When Cd<sub>2</sub>TeSe (space group R3m) (at 300 kelvin) is calculated with r²SCAN+rVV10, the frequency below which heat is carried (50%) is 25 cm-1 and the frequency below which heat is carried (90%) is 67 cm-1. When NiMgGeO<sub>4</sub> (space group Imma) (at 600 kelvin) is calculated with r²SCAN+U, the frequency below which heat is carried (50%) is 90 cm-1 and the frequency below which heat is carried (90%) is 213 cm-1. We ran r²SCAN+rVV10 on IrSF (space group R3m) (at 300 kelvin) and found that its frequency below which heat is carried (50%) is 58 cm-1 and its frequency below which heat is carried (90%) is 125 cm-1. We ran r²SCAN on CoMnTiSi (space group F-43m) (at 600 kelvin) and found that its frequency below which heat is carried (50%) is 197 cm-1 and its frequency below which heat is carried (90%) is 306 cm-1. When Ga<sub>2</sub>In<sub>6</sub>PtO<sub>8</sub> (space group Fm-3m) (at 600 kelvin) is calculated with r²SCAN, the frequency below which heat is carried (50%) is 52 cm-1 and the frequency below which heat is carried (90%) is 101 cm-1. When SnMnTe<sub>2</sub> (space group R-3m) (at 300 kelvin) is calculated with r²SCAN+rVV10, the frequency below which heat is carried (50%) is 50 cm-1 and the frequency below which heat is carried (90%) is 98 cm-1. We ran r²SCAN on alpha-strontium pyrovanadate (space group P-1) (at 300 kelvin) and found that its frequency below which heat is carried (50%) is 48 cm-1 and its frequency below which heat is carried (90%) is 157 cm-1. We ran r²SCAN+U on V<sub>2</sub>CaO<sub>5</sub> (space group Pmmn) (at 600 kelvin) and found that its frequency below which heat is carried (50%) is 105 cm-1 and its frequency below which heat is carried (90%) is 553 cm-1. We ran r²SCAN on WMg<sub>2</sub>AgO<sub>6</sub> (space group P1) (at 300 kelvin) and found that its frequency below which heat is carried (50%) is 52 cm-1 and its frequency below which heat is carried (90%) is 129 cm-1. When CoAuO2 (space group P63/mmc) (at 600 K) is calculated with r²SCAN+U, the frequency below which heat is carried (50%) is 157 cm-1 and the frequency below which heat is carried (90%) is 325 cm-1. When 2H-MoS2 (space group P63/mmc) (at 600 K) is calculated with r²SCAN+rVV10, the frequency below which heat is carried (50%) is 108 cm-1 and the frequency below which heat is carried (90%) is 170 cm-1. When Al<sub>4</sub>SrS<sub>7</sub> (space group Pmn2<sub>1</sub>) (at 600 kelvin) is calculated with r²SCAN, the frequency below which heat is carried (50%) is 89 cm-1 and the frequency below which heat is carried (90%) is 433 cm-1. We ran r²SCAN on NaNdS<sub>2</sub>O<sub>8</sub> (space group P-1) (at 300 kelvin) and found that its frequency below which heat is carried (50%) is 49 cm-1 and its frequency below which heat is carried (90%) is 157 cm-1. When InNi<sub>3</sub> (space group P6<sub>3</sub>/mmc) (at 600 kelvin) is calculated with r²SCAN, the frequency below which heat is carried (50%) is 72 cm-1 and the frequency below which heat is carried (90%) is 191 cm-1.